HgPb2ZnTe4 in C2/m, monoclinic | PET-OMat-S (machine-learned potential) (remark: without LO-TO splitting) | highest zone-center phonon 117 cm⁻¹
Ga4P2AsSb in P3m1, +2% uniaxial strain along [1-100], other dimensions held | r2SCAN (remark: without LO-TO splitting) | highest zone-center phonon 361 cm⁻¹
Al2Ti3Si2O13 in P312, trigonal | r2SCAN (remark: without LO-TO splitting) | highest zone-center phonon 1223 cm⁻¹
Hf2(PO4)2(SO4) in Cc, monoclinic | r2SCAN (remark: without LO-TO splitting) | highest zone-center phonon 1270 cm⁻¹